Calculated properties

FeIr₃ [Pm3̄m, cubic] by r²SCAN -> unit-cell volume (Z = 1) 55.12 Å³
Hg4As2BrCl [Pmma] by r2SCAN+rVV10 -> unit-cell volume (16 atoms) 465.8 Å³
Mg3SeTe2 [C2/m] by PET-OMat-S (machine-learned potential) -> unit-cell volume 593.7 Å³, number of formula units Z 4, volume per atom 24.74 Å³
NiIrTaTe₂ [Pnma, orthorhombic] by r2SCAN+rVV10 -> unit-cell volume (Z = 4) 411.2 Å³, volume per atom 20.56 Å³
ZrNb₄VIr₂ [P4̄m2, tetragonal] by PET-MAD-S 1.6 (machine-learned potential) -> unit-cell volume 135.7 Å³, number of formula units Z 1, volume per atom 16.96 Å³
LaHfSbO₆ [P312, trigonal] by vdW-DF-cx -> unit-cell volume (Z = 1) 131.6 Å³, volume per atom 14.62 Å³
LiAgSnSb₂ [P4̄m2, tetragonal] by GGA-PBE -> unit-cell volume 142.5 Å³, number of formula units Z 1
YCo4B [P6/mmm] by GGA-PBEsol -> unit-cell volume 141.9 Å³, number of formula units Z 2
niobium(IV) sulfide [P6̄m2, hexagonal] by rev-vdW-DF2 -> unit-cell volume 62.04 Å³, number of atoms in the cell 3
OsSn₄As₄ [P1, triclinic] by r²SCAN -> unit-cell volume 218.7 Å³, number of formula units Z 1
NbW2Mo8 [C2/m] by PET-OMat-S (machine-learned potential) -> unit-cell volume 353.3 Å³, number of formula units Z 2
NbFe₂Si [Fm3̄m, cubic] by GGA-PBEsol -> unit-cell volume 192.7 Å³, number of formula units Z 4
V₂SCl₂ [R3m, rhombohedral] by HSE -> unit-cell volume (hexagonal axes, 15 atoms) 321.3 Å³
TaRuO₄ [P2₁/c, monoclinic] by MACE-MPA-0 (machine-learned potential) -> unit-cell volume 126.7 Å³, number of formula units Z 2
hexagonal MnPtGa by MS2 -> unit-cell volume (6 atoms) 87.96 Å³, volume per atom 14.66 Å³
PoAl₂S₄ [I4/m, tetragonal] by GGA-PBEsol -> unit-cell volume (Z = 2) 324.7 Å³
KYSe₂ [C2/m, monoclinic] by r²SCAN -> unit-cell volume 235.9 Å³, number of formula units Z 2, volume per atom 29.49 Å³
NaTlTe₂ [P6̄m2, hexagonal] by r²SCAN -> unit-cell volume 144.4 Å³, number of atoms in the cell 4
YGe₃ [Cmcm, orthorhombic] by r²SCAN -> unit-cell volume 330.7 Å³, number of atoms in the cell 16
Sn₃SeTe₂ [I4/mmm, tetragonal] by PET-OMAD-S (machine-learned potential) -> unit-cell volume (12 atoms) 353.6 Å³
Mg₅Sn₆ [C2/m, monoclinic] by r²SCAN -> unit-cell volume 550.9 Å³, number of atoms in the cell 22
YInGaN₃ [C2/m, monoclinic] by GGA-PBEsol -> unit-cell volume (24 atoms) 295.4 Å³
Li₇Mn₃P₅ [C2, monoclinic] by r²SCAN -> unit-cell volume (Z = 2) 490.5 Å³
ZnHgBi₂As₂ [Pm, monoclinic] by GGA-PBEsol -> unit-cell volume 143.9 Å³, number of formula units Z 1, volume per atom 23.99 Å³